Computed values

| compound | space group | functional | heat of formation [eV atom⁻¹] |
|---|---|---|---|
| SrCu2Si2P2 | Immm | r2SCAN | -0.38 |